(100) monoclinic KC₆HO₄Cl₂·2H₂O surface (P2₁/c, #14), a half-occupied layer of H termination above O
functional: r²SCAN+rVV10
surface energy σ: 0.2 J/m²

MgCd4Zn3S8 (P3m1), +1.6% uniaxial strain along [0001]
functional: GLLB-SC
electron effective mass: 0.21 m₀

tetragonal Cu₃Si (I4/mmm, #139)
functional: r²SCAN
remark: metallic, and in good metals electrons carry most of the heat
Wiedemann–Franz estimate of κe at T = 300 K: 130 W/mK
bulk/shear modulus ratio: 2.47
longitudinal sound velocity: 5.68 km s⁻¹
transverse speed of sound: 2.91 km s⁻¹
vm: 3.26 km s⁻¹
Debye temperature: 429 K
minimum lattice thermal conductivity: 1.2 W/mK

orthorhombic Mg₂MnO₄ (Cmmm, #65)
functional: HSE
highest Mn on-site moment magnitude within atom-centered spheres: 2.67 Bohr magnetons

Ccce AuSn₄ (010)/Pnnm Pd₂B (010)
functional: r²SCAN+rVV10
ideal work of separation (W_sep): 1.79 J/m²
d_min (film–substrate): 2.22 Å
work function of AuSn₄ minus that of Pd₂B: -0.147 eV

orthorhombic Sr₂MgHfS₅ (Cmc2₁, #36)
functional: HSE
theoretical band gap: 2.3 eV

orthorhombic BaS₂ (Immm, #71)
functional: r²SCAN+rVV10 shifted to the HSE06 gap
theoretical energy difference ΔE (absorption onset minus band gap): 0.51 eV
photon energy at which the direct absorption coefficient reaches 10 μm⁻¹: 5.11 eV
α_dir(589 nm): 0.00 per μm
ideal solar cell efficiency for a 0.5 μm thick absorber with direct absorption only: 8.3 %

(001) tetragonal YAgSb₂ surface (P4/nmm, #129), a half-occupied layer of Sb termination above Y
functional: r²SCAN
isotropic surface stress f (tensile positive): 0.3 N/m

tetragonal Ru₂SnGe (P4/mmm, #123)
functional: r²SCAN
modulus of rigidity: 54.1 GPa
Young modulus: 149 GPa
Poisson coefficient: 0.38
density ρ: 10.8 g/cm^3
bulk modulus: 210 GPa
universal anisotropy index (5G_V/GR + KV/KR − 6): 2.0

triclinic AuPS₄ (P-1, #2)
functional: HSE
theoretical direct gap Eg^dir: 2.33 eV
theoretical band gap in the presence of spin-orbit coupling: 1.90 eV
theoretical Eg^dir (with SOC): 2.36 eV

rhombohedral HgThCl₆ (R-3, #148)
functional: r²SCAN+rVV10 shifted to the HSE06 gap
long-wavelength index of refraction: 1.92
high-frequency dielectric constant: 3.70
refractive index at a wavelength of 589 nm: 1.97
birefringence Δn at long wavelengths: 0.004
birefringence Δn at 589 nm: 0.005
Abbe number: 25

diamond cubic Si (Fd-3m), interstitial C next to interstitial N
functional: r²SCAN
remark: at or just beyond a band edge in HSE06
(+/0) charge transition level above the VBM: -0.19 eV

rutile SnO₂, biaxially strained by +3.6% in the (110) plane, cell otherwise fixed
functional: GGA-PBEsol
ΔE vs. the undeformed cell: 47.26 meV atom⁻¹
mean in-plane stress (negative in compression): 15.71 GPa

orthorhombic MgGaMoO₄ (Imma, #74), temp. 600 K
functional: r²SCAN+U
intragrain lattice thermal conductivity along a for a grain size of 100 nm: 7.9 W/mK
lattice thermal conductivity along the b axis within a single 100 nm grain: 8.5 W/mK
lattice thermal conductivity along the c axis within a single 100 nm grain: 7.3 W/mK

orthorhombic Sm₂Ge₂O₇ (Pnma, #62), point defect V_{O}[0]
functional: r²SCAN
remark: 4f moments left out
change in total supercell magnetisation on introducing a vacancy: 0.00 Bohr magnetons

orthorhombic LaMnInS₃ (Pnma, #62)
functional: r²SCAN
compression modulus: 42 GPa

(001) orthorhombic KCuAlF₆ surface (Pnma, #62), 2 F termination above F, from the bulk band edges
functional: HSE
VBM depth below vacuum: 9.5 eV

CsNaTe (P4/nmm)
functional: r²SCAN+rVV10
highest principal lattice thermal conductivity (LTC) at 300 K from an r2SCAN phonon BTE calculation: 1.50 W/mK

orthorhombic NbPd₂ (Immm, #71), dilute Se solute
functional: r²SCAN
remark: it replaces Pd
enthalpy of solution at saturation: 1.74 eV
volume change of the host lattice: 2.8 Å³ per solute atom

Tl3Mn2HfTe6 (C2/m)
functional: r²SCAN+rVV10
spontaneous magnetization: 0.30 T
spin polarization P at the Fermi energy: 82 %

cubic MgFeRhPt (F-43m, #216)
functional: r²SCAN
ωp: 4.80 eV
√⟨v_F²⟩: 3.78 ×10⁵ m/s
figure of merit ρ0λ: 12.7 ×10⁻¹⁶ Ω m²
spin polarisation of the current: 71 %

orthorhombic TbMn₂O₅ (Pbam, #55)
functional: HSE
remark: 4f moments left out
highest Mn on-site moment magnitude within atom-centered spheres: 3.27 Bohr magnetons
expt.: TbMn2O5 (phase not stated): ordered moment 2.95 μB (for Mn, 1.5 K, Mn4+ site, helical order, neutron diffraction)

CaLa2Ta2N6 (I4/mmm)
functional: HSE06 + SOC
conductivity-to-relaxation-time ratio (undoped, a direction, 600 K): 0.0069 ×10¹⁸ per Ω m s
conductivity-to-relaxation-time ratio (undoped, a direction, 900 K): 0.14 ×10¹⁸ per Ω m s

(100) tetragonal HfRhPtIn surface (I-4m2, #119), t_film = 6.3 Å
functional: HSEsol+SOC
remark: doubtful: it includes the strain energy of another functional's geometry
surface energy σ: 2.1 J/m²

ZrSe5 (Cmcm), -2.4% uniaxial strain along [001], other dimensions held
functional: PET-OMAD-S+D3(BJ) (machine-learned potential)
softest optical mode frequency at q = 0 (negative if unstable): 33.26 cm-1

tetragonal Ta₃VW₂ (P4/mmm, #123)
functional: r²SCAN
theoretical band gap: 0.0 eV

orthorhombic Hf₂TiNiIr₂Al₃ (Amm2, #38)
functional: r²SCAN
ωp: 1.61 eV
√⟨v_F²⟩: 2.90 ×10⁵ m/s
figure of merit ρ0λ: 60.5 ×10⁻¹⁶ Ω m²
smallest intraband plasma frequency: 0.73 eV
highest plasma frequency ωp in any direction: 2.49 eV
ρλ product along the best axis: 27.6 ×10⁻¹⁶ Ω m²

monoclinic SrPd₂F₈ (C2/m, #12)
functional: HSE
theoretical direct gap Eg^dir: 3.27 eV

trigonal Ag₂Zn₃O₄ (P-3m1, #164)
functional: r²SCAN
average volume per atom: 11 Å3/atom

cubic MgZnIn₂F₆ (Fm-3m, #225)
functional: r²SCAN
modulus of rigidity: 33.4 GPa
Young modulus: 88.3 GPa
Poisson coefficient: 0.32
density ρ: 5.24 g/cm^3
bulk modulus: 81.6 GPa
universal anisotropy index (5G_V/GR + KV/KR − 6): 0.04

TlInS2-III (P63/mmc)
functional: r²SCAN + SOC
remark: The undoped crystal's own electrons and holes change the coefficient by 10 μV/K or more up to 10¹⁸ per cm³ at 600 K and up to 10¹⁹ at 900 K, and the second set's often at heavier doping and lower temperature too. Those values hang on the gap, and on giving electrons and holes the same relaxation time. r2SCAN usually makes a gap too narrow. HSE06 gives these bands a gap of 0.82 eV
Seebeck coefficient Sa of the undoped material at 300 K: -765 uV/K
Seebeck coefficient Sa of the undoped material at 600 K: -408 uV/K
Seebeck coefficient Sa of the undoped material at 900 K: -290 uV/K
Seebeck tensor component Scc at 300 K without doping: 491 uV/K
Seebeck tensor component Scc at 600 K without doping: 274 uV/K
Seebeck tensor component Scc at 900 K without doping: 205 uV/K

hexagonal SrSi₄O₉ (P-6c2, #188)
functional: M05-2X
theoretical band gap: 9.3 eV